DFT results

Crystal; Space group; Functional; Remark; Result
MgSbTa; P4/nmm; DFT-HSE06; -; "conventional cell volume (Z = 2) 126.6 Å³; volume per atom 21.10 Å³"
Ni8RhTa2; P-1; DFT-PBEsol; -; "conventional cell volume (Z = 1) 130.1 Å³; volume per atom 11.83 Å³"
AlAuCuInTe4; I-4; HSE06+D3; -; "conventional cell volume 460.2 Å³; number of formula units Z 2"
AlCu; P-6m2; EAM (force field); doubtful: it relaxed to a cell whose proportions differ from the given one's by over 8%; "conventional cell volume 28.66 Å³; number of formula units Z 1"
AsNPd; P213; PET-MAD-S 1.6 (machine-learned potential); -; "conventional cell volume 162.7 Å³; number of atoms in the cell 12; volume per atom 13.56 Å³"
Mo2O7Tm2; Cmc21; r2SCAN+U; -; conventional cell volume (Z = 4) 554.0 Å³
AgPPd; F-43m; SCAN; -; "conventional cell volume 199.2 Å³; number of formula units Z 4"
A15 AlNb3; Pm-3n; DFT-PBEsol; -; "conventional cell volume 136.1 Å³; number of atoms in the cell 8"
YNiZn; P-62m; DFT-r2SCAN; -; "conventional cell volume 158.7 Å³; number of formula units Z 3; volume per atom 17.63 Å³"
La2PtGe3; Imm2; PET-OMAD-S (machine-learned potential); -; conventional cell volume (Z = 2) 270.6 Å³
Al2MgO4; R3m; DFT-PBEsol; -; "conventional cell volume (hexagonal axes) 397.0 Å³; number of formula units Z 6"
Al2BN3; Cmc21; MACE-MPA-0+D3(BJ) (machine-learned potential); -; conventional cell volume (24 atoms) 206.9 Å³